Simulation summary

According to DFT (LDA), ZrSiC2 [P3m1] has a frequency of the lowest Γ-point optical mode (negative values denote imaginary frequencies) of 171.3 cm^-1.
At the DFT-PBE level, Li2HOI [Pnma] (+5.4% shear strain between [100] and [010]) shows a frequency of the lowest Γ-point optical mode (negative values denote imaginary frequencies) of 31.12 cm^-1, a mean high-frequency relative permittivity of 2.769 and a n_avg (long-wavelength limit, mean over directions) of 1.664.
At the RPBE level, AuCd [P63/mmc] (on the lattice of AuSn) shows a frequency of the lowest Γ-point optical mode (negative values denote imaginary frequencies) of 68.12 cm^-1.
At the DFT-PBEsol level, GaAl2PAs2 [P3m1] shows a frequency of the lowest Γ-point optical mode (negative values denote imaginary frequencies) of 61.34 cm^-1, an isotropic average of the lattice thermal conductivity tensor at 300 K of 30.84 W/mK, a lattice thermal conductivity perpendicular to the c axis at 300 K of 35.35 W/mK, a c-axis phonon thermal conductivity κ_ph at T = 300 K of 21.81 W/mK and an orientation-averaged phonon thermal conductivity at 300 K for isotopically pure material of 31.16 W/mK.
According to DFT (LDA), Na2O [Fm-3m] has a frequency of the lowest Γ-point optical mode (negative values denote imaginary frequencies) of 255.4 cm^-1.
At the DFT-PBE level, hcp rhenium (at 8 GPa) shows a frequency of the lowest Γ-point optical mode (negative values denote imaginary frequencies) of 104.4 cm^-1.
According to DFT (LDA), TlYS2 [R-3m] (on the lattice of KYS2) has a frequency of the lowest Γ-point optical mode (negative values denote imaginary frequencies) of 57.31 cm^-1.
According to DFT-PBEsol, TaNbRu2 [P4/mmm] has a frequency of the lowest Γ-point optical mode (negative values denote imaginary frequencies) of 107.4 cm^-1.
At the DFT-PBEsol level, PbTiO3 (PTO) [P4mm] (+3% biaxial strain in the (001) plane) shows a frequency of the lowest Γ-point optical mode (negative values denote imaginary frequencies) of -106.5 cm^-1.
At the PET-OMat-S (machine-learned potential) level, Pt5PdSi3 [C2] shows a frequency of the lowest Γ-point optical mode (negative values denote imaginary frequencies) of 79.29 cm^-1.
At the DFT-PBEsol level, TaWAl6 [Cmmm] shows a frequency of the lowest Γ-point optical mode (negative values denote imaginary frequencies) of 69.59 cm^-1, an EPC constant λ of 0.668 and a 300 K electron mean free path of 4.623 nm.
At the MACE-MPA-0 (machine-learned potential) level, L12 Pt3Ag [Pm-3m] shows a frequency of the lowest Γ-point optical mode (negative values denote imaginary frequencies) of 101.1 cm^-1.
According to DFT-PBEsol, RuCuNb2 [P4/mmm] has a frequency of the lowest Γ-point optical mode (negative values denote imaginary frequencies) of 120.0 cm^-1.
At the Stillinger-Weber (force field) level, CdZnSe2 [P3m1] shows a frequency of the lowest Γ-point optical mode (negative values denote imaginary frequencies) of 73.70 cm^-1.
At the DFT-r2SCAN level, PtAu [R-3m] shows a frequency of the lowest Γ-point optical mode (negative values denote imaginary frequencies) of 62.68 cm^-1.
At the DFT (LDA) level, MgGeN2 (magnesium germanium nitride) [I-42d] shows a frequency of the lowest Γ-point optical mode (negative values denote imaginary frequencies) of 253.3 cm^-1, a mean high-frequency relative permittivity of 5.015, a n_avg (long-wavelength limit, mean over directions) of 2.239 and a birefringence (n_e − n_o) of 0.082.
According to DFT-r2SCAN, tetragonal BaO2 [I4/mmm] has a frequency of the lowest Γ-point optical mode (negative values denote imaginary frequencies) of 169.1 cm^-1.
At the DFT-PBEsol level, TaNb2C3 [R32] (+1.5% uniaxial strain along [0001]) shows a frequency of the lowest Γ-point optical mode (negative values denote imaginary frequencies) of 159.2 cm^-1.
At the MACE-MPA-0 (machine-learned potential) level, WMoGe2Si2 [P4/mmm] shows a frequency of the lowest Γ-point optical mode (negative values denote imaginary frequencies) of 106.8 cm^-1.
According to DFT-PBEsol, tetragonal zirconium dioxide (at 5 GPa) has a frequency of the lowest Γ-point optical mode (negative values denote imaginary frequencies) of 142.7 cm^-1, an isotropic average of the lattice thermal conductivity tensor at 300 K of 7.863 W/mK, a lattice thermal conductivity perpendicular to the c axis at 300 K of 8.769 W/mK, a c-axis phonon thermal conductivity κ_ph at T = 300 K of 6.050 W/mK and an orientation-averaged phonon thermal conductivity at 300 K for isotopically pure material of 7.904 W/mK. Measurements on ZrO2 (P42/nmc) at ambient pressure find a thermal conductivity of 2.3 W/(m K) (TZP ceramic). Measurements on ZrO2 (tetragonal (Y-TZP), P42/nmc) at ambient pressure find a thermal conductivity of 3 W/(m K) (ceramic, yttria-stabilised). Measurements on ZrO2 (tetragonal, P42/nmc) at ambient pressure find a thermal conductivity of 2.5 W/(m K) (ceramic, 293 K, Y2O3-stabilised (Y-TZP)).
At the DFT-PBEsol level, antifluorite Mg2Sn [Fm-3m] (at 1 GPa) shows a frequency of the lowest Γ-point optical mode (negative values denote imaginary frequencies) of 198.1 cm^-1.
According to DFT-r2SCAN, Mo2CSi [P-6m2] has a frequency of the lowest Γ-point optical mode (negative values denote imaginary frequencies) of 189.3 cm^-1, a phonon-limited in-plane resistivity ρ_ab at 300 K of 29.68 uOhm cm, a phonon contribution to the c-axis resistivity at 300 K of 15.97 uOhm cm, an EPC constant λ of 0.350 and a 300 K electron mean free path of 6.944 nm.
At the PET-OMat-S (machine-learned potential) level, Zr2TaWN2 [P4mm] shows a frequency of the lowest Γ-point optical mode (negative values denote imaginary frequencies) of 64.57 cm^-1.
According to DFT-PBE, TiAlN2 [P-4m2] has a frequency of the lowest Γ-point optical mode (negative values denote imaginary frequencies) of 250.6 cm^-1.